Calculated properties

## hexagonal cobalt monogermanide (P6_3/mmc, hexagonal), initial symmetry P63/mmc
HSE12s results
remark: doubtful: it includes the strain energy of another functional's geometry
energy relative to the C2/m phase: 59.29 meV per atom

## a-W80Mo20
DFT (r2SCAN) results
remark: a learned potential made the glass; some cells are partly ordered; this method failed its lab check
total thermal conductivity at 600 K: 12.6 W m-1 K-1

## tetragonal RaZnAsF (P4/nmm, tetragonal)
DFT (r2SCAN) results
u_rms,∥c(F, 298 K): 0.120 angstrom
298 K rms displacement ⟨u_⊥c²⟩^(1/2) of fluorine atoms: 0.110 angstrom

## hexagonal Hf5PdSb3 (P6_3/mcm, hexagonal)
DFT (r2SCAN) results
E_f: -0.61 eV per atom

## triclinic copper(II) metavanadate (P-1, triclinic), -1% axial strain in the [001] direction
r2SCAN+rVV10 results
calculated energy band gap: 1.47 eV

## BiNbO4 (Pbcn)
PET-OMat-S (machine-learned potential) results
wavenumber of the lowest-lying optical phonon at the Brillouin zone centre (negative if imaginary): 32.31 1/cm

## rhombohedral Cr2InC (R3m, rhombohedral)
r2SCAN+rVV10 results
calculated energy band gap: 0.00 eV

## Rh4Sn3P (Pm)
DFT (r2SCAN) results
P-site V_zz: -3.42 ×10²¹ V/m²
quadrupole asymmetry parameter for phosphorus: 0.86

## tetragonal TiIr
DFT-LDA results
average DOS within approximately ±0.2 eV of the Fermi level: 1.019 states/eV per atom
mean Fermi speed: 4.195 10⁵ m/s

## monoclinic CsRbAuAs (P2_1/m, monoclinic)
r2SCAN+rVV10 results
shortest Au–As bond length: 2.50 angstrom
shortest Rb–As bond length: 3.54 angstrom
shortest Cs–Rb bond length: 3.64 angstrom

## Rb3GdI6 (C2)
hybrid DFT (HSE06) results
calculated smallest direct band-gap energy E_g,dir: 4.40 eV
calculated energy gap including spin-orbit interaction: 3.92 eV

## Nb6MnMg (Pm-3), -2.4% uniaxial strain along [111], other dimensions held
DFT (r2SCAN) results
calculated energy band gap: 0.00 eV

## Bi6CdS8I4 (P-1)
r2SCAN+rVV10 results
ΔE_hull: 13 meV per atom
atomisation energy per atom: 2.98 eV per atom
D_calc: 6.10 g/cm³
heat of formation with spin-orbit effects included: -0.408 eV per atom

## monoclinic Sr2CaSi2N2 (P2_1/m, monoclinic)
DFT (r2SCAN) results
magnetization M: 0.00 Bohr magnetons per atom

## monoclinic indium gallium zinc oxide (P2/m, monoclinic), In vacancy defect neighboring Al incorporated on the Ga sublattice (Vac_In–Al_Ga), compositionally ordered alloy
DFT (r2SCAN) results
remark: Al_Ga–v_In(-2) can rearrange into a lower defect; Al_Ga–v_In can rearrange into a lower defect
charge-state transition level (−2/−3) referenced to the VBM: 0.72 eV

## cubic MnNiCuIn (F-43m, cubic)
DFT (r2SCAN) results
optical reflectivity R at 450 nm: 44 %
optical reflectivity R at 550 nm: 42 %
optical reflectivity R at 633 nm: 54 %
optical reflectivity R at 650 nm: 56 %

## Li5H4F (C2/m)
SevenNet-l3i5 (machine-learned potential) results
wavenumber of the lowest-lying optical phonon at the Brillouin zone centre (negative if imaginary): 227.1 1/cm

## LaCuOTe (P4/nmm)
r2SCAN with spin–orbit coupling results
S_undoped(600 K): -196 μV K⁻¹
S_undoped(900 K): -127 μV K⁻¹

## monoclinic MnCl2F (C2/m, monoclinic)
r2SCAN+U results
shortest Mn–F bond length: 1.93 angstrom
shortest Mn–Cl bond length: 2.28 angstrom

## monoclinic SrCa5O6 (C2/m, monoclinic), Ca antisite on the Sr site (Ca_Sr), optimal growth conditions for forming the defect
r2SCAN with HSE06 band edges results
remark: Its formation energy is below zero at every Fermi level, so either the crystal takes up this defect in bulk, or a competing phase that would limit it isn't listed
formation energy (charge 0, Fermi level at VBM): -0.17 eV

## orthorhombic RaCu3O4 (Cmmm, orthorhombic)
hybrid DFT (HSE06) results
calculated energy band gap: 2.78 eV

## CsLiY2S4 (Cmcm)
r2SCAN+rVV10 results
shortest Li–S bond length: 2.35 angstrom
shortest Y–S bond length: 2.71 angstrom
shortest Cs–S bond length: 3.36 angstrom

## glassy Ge30Sb16Te48Se6
r2SCAN with HSE06's shift results
remark: a learned potential made the glass; this method failed a lab check: Tauc gap, between like materials
calculated optical gap E_opt from Tauc extrapolation: 0.593 eV

## rhombohedral ordered InP0.25Sb0.75 (R3m, rhombohedral), (11-20) surface plane, 4.5 Å thick film
hybrid DFT (HSE06) results
surface electron affinity (EA): 3.50 eV